Calculated properties

monoclinic EuCr(PO4)2 [C2/c, #15] by r²SCAN+U → occupation n_5d per Eu atom 1.0, occupied Eu 5d band centre relative to EF -4.26 eV, occupation n_4f per Eu atom 6.4, occupied Eu 4f band centre relative to EF -1.10 eV, occupation n_3d per Cr atom 4.0, occupied Cr 3d band centre relative to EF -2.74 eV
monoclinic RbLiMn2Cl6 [C2/c, #15] by r²SCAN+U+rVV10 → occupation n_4p per Rb atom 6.0, barycentre of the filled part of the Rb 4p band referenced to the valence band edge Ev -8.57 eV, occupation n_3d per Mn atom 5.2, barycentre of the filled part of the Mn 3d band referenced to the valence band edge Ev -2.42 eV, occupation n_3p per Cl atom 5.7, barycentre of the filled part of the Cl 3p band referenced to the valence band edge Ev -1.73 eV
La5O4(TeO3)2Br3 [C2/m] by r2SCAN → occupation n_5d per La atom 1.1, barycentre of the filled part of the La 5d band referenced to the valence band edge Ev -1.86 eV, occupation n_4f per La atom 0.2, barycentre of the filled part of the La 4f band referenced to the valence band edge Ev -0.98 eV, occupation n_5s per Te atom 1.3, barycentre of the filled part of the Te 5s band referenced to the valence band edge Ev -8.08 eV
monoclinic SbAsF8 [P21/m, #11] by r²SCAN+rVV10 → occupation n_4p per As atom 1.3, barycentre of the filled part of the As 4p band referenced to the valence band edge Ev -3.45 eV, occupation n_2p per F atom 5.6, barycentre of the filled part of the F 2p band referenced to the valence band edge Ev -2.57 eV
CuInSiS4 [I-4] by r2SCAN → occupation n_3d per Cu atom 9.8, barycentre of the filled part of the Cu 3d band referenced to the valence band edge Ev -1.17 eV, occupation n_5s per In atom 1.0, barycentre of the filled part of the In 5s band referenced to the valence band edge Ev -6.77 eV, occupation n_5p per In atom 1.5, occupation n_3p per Si atom 2.2
Ba2YMoO6 [P21/c] by r²SCAN+U → occupation n_5p per Ba atom 5.9, barycentre of the filled part of the Ba 5p band referenced to the valence band edge Ev -12.43 eV, occupation n_4d per Y atom 1.3, barycentre of the filled part of the Y 4d band referenced to the valence band edge Ev -3.90 eV, occupation n_4d per Mo atom 3.4, barycentre of the filled part of the Mo 4d band referenced to the valence band edge Ev -4.89 eV
monoclinic CsKGeSeS2 [C2/m, #12] by r²SCAN+rVV10 → occupation n_4p per Ge atom 2.2, occupation n_4p per Se atom 4.8, barycentre of the filled part of the Se 4p band referenced to the valence band edge Ev -0.96 eV, occupation n_3p per S atom 4.8, barycentre of the filled part of the S 3p band referenced to the valence band edge Ev -1.87 eV
CaLaMg2Ge2 [P-3m1] by r2SCAN → occupation n_5d per La atom 2.4, occupied La 5d band centre relative to EF -2.08 eV, occupation n_4f per La atom 0.1, occupied La 4f band centre relative to EF -1.73 eV, occupation n_4s per Ge atom 1.6, occupied Ge 4s band centre relative to EF -8.74 eV
orthorhombic La5PdAu2 [Pbam, #55] by r2SCAN → occupation n_5d per Au atom 9.5, occupied Au 5d band centre relative to EF -4.93 eV
K2Pr4O2Cl9 [P21/m] by r²SCAN+rVV10 → occupation n_3p per K atom 5.9, barycentre of the filled part of the K 3p band referenced to the valence band edge Ev -15.92 eV, occupation n_5d per Pr atom 1.4, barycentre of the filled part of the Pr 5d band referenced to the valence band edge Ev -5.99 eV, occupation n_2p per O atom 4.8, barycentre of the filled part of the O 2p band referenced to the valence band edge Ev -5.80 eV
Nb6VMo [I4/mmm] by r2SCAN → occupation n_4d per Nb atom 4.3, occupied Nb 4d band centre relative to EF -1.79 eV, occupation n_3d per V atom 3.8, occupied V 3d band centre relative to EF -1.42 eV, occupation n_4d per Mo atom 5.3, occupied Mo 4d band centre relative to EF -1.93 eV
hexagonal LaNi2In3 [P6/mmm, #191] by r2SCAN → occupation n_5d per La atom 2.2, occupied La 5d band centre relative to EF -2.28 eV, occupation n_4f per La atom 0.2, occupied La 4f band centre relative to EF -1.62 eV, occupation n_3d per Ni atom 8.9, occupied Ni 3d band centre relative to EF -1.69 eV
hexagonal BaLa5Sn3 [P63/mcm, #193] by r2SCAN → occupation n_5p per Ba atom 5.9, occupied Ba 5p band centre relative to EF -14.43 eV, occupation n_5d per La atom 2.2, occupied La 5d band centre relative to EF -1.49 eV, occupation n_4f per La atom 0.1, occupied La 4f band centre relative to EF -1.10 eV
tetragonal BaPdCuGa2 [P4/nmm, #129] by r2SCAN → occupation n_4s per Ga atom 1.4, occupied Ga 4s band centre relative to EF -6.09 eV, occupation n_4p per Ga atom 2.4, occupied Ga 4p band centre relative to EF -2.49 eV
trigonal Ti2Rh3Sn [P-3m1, #164] by r2SCAN → occupation n_3d per Ti atom 2.7, occupied Ti 3d band centre relative to EF -2.90 eV, occupation n_4d per Rh atom 8.4, occupied Rh 4d band centre relative to EF -3.30 eV, occupation n_5s per Sn atom 1.3, occupied Sn 5s band centre relative to EF -8.79 eV
tetragonal Pt6TlSn [P4/mmm, #123] by r2SCAN → occupation n_5s per Sn atom 1.4, occupied Sn 5s band centre relative to EF -7.92 eV, occupation n_5p per Sn atom 2.4, occupied Sn 5p band centre relative to EF -5.22 eV
KHg(SCN)3 [P21/m] by r2SCAN → occupation n_2p per N atom 3.6, barycentre of the filled part of the N 2p band referenced to the valence band edge Ev -3.08 eV, occupation n_3p per S atom 4.3, barycentre of the filled part of the S 3p band referenced to the valence band edge Ev -2.72 eV
tetragonal La2MgRh4Ge3 [P-4m2, #115] by r2SCAN → occupation n_5d per La atom 2.1, occupied La 5d band centre relative to EF -2.66 eV, occupation n_4f per La atom 0.2, occupied La 4f band centre relative to EF -1.94 eV, occupation n_4d per Rh atom 8.4, occupied Rh 4d band centre relative to EF -2.69 eV
half-Heusler CePdBi by r²SCAN+rVV10 → occupation n_5d per Ce atom 2.1, barycentre of the filled part of the Ce 5d band referenced to the valence band edge Ev -2.39 eV, occupation n_4f per Ce atom 1.2, barycentre of the filled part of the Ce 4f band referenced to the valence band edge Ev -0.20 eV, occupation n_4d per Pd atom 9.2, barycentre of the filled part of the Pd 4d band referenced to the valence band edge Ev -3.28 eV
tetragonal ErNi2B2C [I4/mmm, #139] by r2SCAN → occupation n_5d per Er atom 2.0, occupied Er 5d band centre relative to EF -4.23 eV, occupation n_3d per Ni atom 8.7, occupied Ni 3d band centre relative to EF -2.66 eV, occupation n_2p per B atom 2.6, occupied B 2p band centre relative to EF -5.01 eV
orthorhombic Rh2NiSb [Pmmn, #59] by r2SCAN → occupation n_4d per Rh atom 8.5, occupied Rh 4d band centre relative to EF -2.83 eV, occupation n_3d per Ni atom 8.8, occupied Ni 3d band centre relative to EF -1.77 eV, occupation n_5s per Sb atom 1.5, occupied Sb 5s band centre relative to EF -11.11 eV
tetragonal K2TeO2F4 [I4/m, #87] by r2SCAN → occupation n_2p per O atom 5.0, barycentre of the filled part of the O 2p band referenced to the valence band edge Ev -0.84 eV, occupation n_2p per F atom 5.6, barycentre of the filled part of the F 2p band referenced to the valence band edge Ev -3.42 eV
orthorhombic VCr2 [Cmcm, #63] by r2SCAN → occupation n_3d per V atom 3.9, occupied V 3d band centre relative to EF -1.56 eV, occupation n_3d per Cr atom 5.1, occupied Cr 3d band centre relative to EF -1.82 eV
rhombohedral Na2LaInI6 [R3, #146] by r²SCAN+rVV10 → occupation n_5d per La atom 1.7, occupation n_4f per La atom 0.2, barycentre of the filled part of the La 4f band referenced to the valence band edge Ev -1.50 eV, occupation n_5s per In atom 1.9, barycentre of the filled part of the In 5s band referenced to the valence band edge Ev -2.56 eV, occupation n_5p per In atom 1.0